Calculated properties

tetragonal InLiO2 (I-42d, No. 122) by r2SCAN+D3(BJ) → cell volume 202.3 Å³, number of atoms in the cell 16
trigonal ordered Si0.5Sn0.5 (P3m1, No. 156) by vdW-DF-cx → volume of the conventional unit cell (6 atoms) 165.7 Å³
hexagonal PdNbSi (P6_3/mmc, No. 194) by HSE06 → unit cell volume (6 atoms) 90.37 Å³, volume per atom 15.06 Å³
Rh2CuAl3 (P-3m1) by rSCAN → cell volume V (Z = 1) 79.13 Å³
orthorhombic GaIn3As4 (Amm2, No. 38) by PET-MAD-S 1.6 (machine-learned potential) → volume of the conventional unit cell 454.6 Å³, number of formula units Z 2, volume per atom 28.41 Å³
cubic In3Lu (Pm-3m, No. 221) by PBEsol → conventional cell volume 92.60 Å³, number of atoms in the cell 4
tetragonal PdCoMn4Ti6 (I4/mmm, No. 139) by r2SCAN → cell volume V (Z = 2) 321.1 Å³, volume per atom 13.38 Å³
orthorhombic Ga3Co5 (Cmmm, No. 65) by PBEsol → cell volume V 182.4 Å³, number of formula units Z 2
orthorhombic ZrHf3O8 (Pmm2, No. 25) by SevenNet-0 (machine-learned potential) → volume of the conventional unit cell 136.6 Å³, number of formula units Z 1
cubic HgBaNaAs (F-43m, No. 216) by r2SCAN+D3(BJ) → unit-cell volume (16 atoms) 459.7 Å³
orthorhombic PbSnRh (Ima2, No. 46) by PBEsol → unit cell volume 245.7 Å³, number of formula units Z 4
cubic AgTeF6 (Fm-3m, No. 225) by r2SCAN → unit cell volume 635.9 Å³, number of formula units Z 4
Na4CuO4 (P-1) by r2SCAN → unit cell volume (Z = 2) 242.1 Å³, volume per atom 13.45 Å³
tetragonal CuLa2LiO2S2 (P-4m2, No. 115) by rMS-RPBEl → unit cell volume (8 atoms) 138.6 Å³, volume per atom 17.33 Å³
trigonal CrMnPBi (P3m1, No. 156) by PET-OMat-S (machine-learned potential) → cell volume (4 atoms) 69.84 Å³, volume per atom 17.46 Å³
orthorhombic KCO2H (Cmcm, No. 63) by r2SCAN → unit-cell volume (Z = 4) 272.4 Å³
D-type Er2S3 by LDA → unit cell volume 650.1 Å³, number of formula units Z 6
Mg2Pd5Zn (Pbam) by r2SCAN → unit cell volume (16 atoms) 238.6 Å³
orthorhombic CuSr2F6 (Cmce, No. 64) by SevenNet-0 (machine-learned potential) → cell volume V 559.6 Å³, number of atoms in the cell 36
AgCd2SbSe4 (Cm) by HSE06 → volume of the conventional unit cell (Z = 2) 461.5 Å³
cubic NiMo3 (Pm-3m, No. 221) by PBEsol → unit cell volume (Z = 1) 56.12 Å³, volume per atom 14.03 Å³
rhombohedral SnCoLa2 (R3m, No. 160) by r2SCAN → unit cell volume (hexagonal axes, Z = 3) 306.3 Å³
orthorhombic TaSr2KO5 (Immm, No. 71) by r2SCAN+rVV10 → cell volume (Z = 2) 281.7 Å³, volume per atom 15.65 Å³
rock-salt AlSb (Fm-3m, No. 225) by PET-OMAD-S (machine-learned potential) → unit cell volume 184.2 Å³, number of formula units Z 4, volume per atom 23.03 Å³